First-principles data

ThCr2Si2-type Co2LaSi2 | r2SCAN meta-GGA | phonon contribution to the entropy (T = 50 K): 9.5 J/(mol K) | phonon contribution to the entropy (T = 100 K): 37.5 J/(mol K) | phonon contribution to the entropy (T = 200 K): 93.0 J/(mol K) | phonon contribution to the entropy (T = 298 K): 135.0 J/(mol K) | phonon contribution to the entropy (T = 600 K): 217.0 J/(mol K) | phonon contribution to the entropy (T = 1000 K): 279.5 J/(mol K)
CuH10C10P2O2I (space group C2) | r2SCAN+rVV10 | phonon contribution to the entropy (T = 50 K): 62 J/(mol K) | phonon contribution to the entropy (T = 100 K): 140 J/(mol K) | phonon contribution to the entropy (T = 200 K): 263 J/(mol K) | phonon contribution to the entropy (T = 298 K): 361 J/(mol K) | phonon contribution to the entropy (T = 600 K): 614 J/(mol K) | phonon contribution to the entropy (T = 1000 K): 858 J/(mol K)
Heusler TiFe2Ge | r2SCAN meta-GGA | phonon contribution to the entropy (T = 50 K): 2.0 J/(mol K) | phonon contribution to the entropy (T = 100 K): 16.8 J/(mol K) | phonon contribution to the entropy (T = 200 K): 57.6 J/(mol K) | phonon contribution to the entropy (T = 298 K): 90.4 J/(mol K) | phonon contribution to the entropy (T = 600 K): 155.6 J/(mol K) | phonon contribution to the entropy (T = 1000 K): 205.6 J/(mol K)
platinum indium oxide Pt2In2O7 (space group Fd-3m) | r2SCAN meta-GGA | phonon contribution to the entropy (T = 50 K): 11 J/(mol K) | phonon contribution to the entropy (T = 100 K): 47 J/(mol K) | phonon contribution to the entropy (T = 200 K): 128 J/(mol K) | phonon contribution to the entropy (T = 298 K): 199 J/(mol K) | phonon contribution to the entropy (T = 600 K): 360 J/(mol K) | phonon contribution to the entropy (T = 1000 K): 492 J/(mol K)